Calculated properties

Q: What does r²SCAN give for the Sr2Cu9Al (1 1 0) surface (space group No. 65) (remark: on the SrCu side of (110), with the saddle 0.83 eV below the gas)?
A: The r2SCAN activation energy for H2O dissociation from the gas phase is 0.00 eV.